DFT results

According to PBEsol, Hf2ZrSiO8 [R3m, no. 160] has a cell volume (hexagonal axes) of 359.1 Å³, a number of formula units Z of 3 and a volume per atom of 9.974 Å³.
At the r2SCAN level, ScInAuAl [Pmmm, no. 47] shows a cell volume V (4 atoms) of 75.72 Å³ and a volume per atom of 18.93 Å³.
According to HSE06, Y2Co3Al [R-3m] has a unit cell volume (hexagonal axes) of 281.3 Å³, a number of atoms in the cell of 18 and a volume per atom of 15.63 Å³.
At the PBEsol level, HgZnSSe [R3m, no. 160] shows a volume of the conventional unit cell (hexagonal axes) of 285.8 Å³ and a number of formula units Z of 3.
According to PBEsol, Sn2Ge4Se3Te3 [Cm, no. 8] has a unit-cell volume (24 atoms) of 618.0 Å³ and a volume per atom of 25.75 Å³.
According to r2SCAN, Ti6GaC5Sb [P-3m1, no. 164] has a unit cell volume (Z = 2) of 333.6 Å³ and a volume per atom of 12.83 Å³.
At the PBEsol level, Sc4LiPb [P-6m2, no. 187] shows a unit cell volume of 135.1 Å³ and a number of formula units Z of 1.
According to r2SCAN, MgAgAs-type ScAuSn has a volume of the unit cell of 270.9 Å³ and a number of formula units Z of 4.